Simulation summary

Q: What does r²SCAN give for CaPtGeO6 in P-31c (at 300 K)?
A: The lattice contribution to the thermal conductivity along a within one grain of size 100 nm is 8.2 W/(m·K), the grain-interior phonon thermal conductivity parallel to b at 100 nm grain size is 8.2 W/(m·K) and the c-axis κ_ph within one 100 nm crystallite is 2.5 W/(m·K).

Task: estimate the r²SCAN result for the (111) surface plane of cubic Pb3Ca in Pm-3m (terminated by Pb3Ca over Pb3Ca).
Answer: vacuum work function 3.57 eV

Q: What does HSE give for cubic Ni2GeSe4 in Fd-3m (remark: doubtful: the run may have ended in a false, metastable or unconverged electronic or spin state; without LO-TO splitting)?
A: The highest optical phonon frequency at Γ is 243 1/cm.

Task: estimate the r²SCAN result for orthorhombic ordered Zn0.5Cd0.5I2 in P2221 (lattice parameters set to ZnCdAt4 values).
Answer: average distance from each atom to its closest neighbor 2.701 Å and average of the 2 shortest interatomic distances from the I site 2.733 Å